| compound | symmetry | method | result |
|---|---|---|---|
| trigonal MoPtAg2Te6 | #147 | r2SCAN+rVV10 | volume of the unit cell (Z = 8) 2065 Å³ |
| orthorhombic SnHf2 | #69 | TM | cell volume (12 atoms) 254.3 Å³ |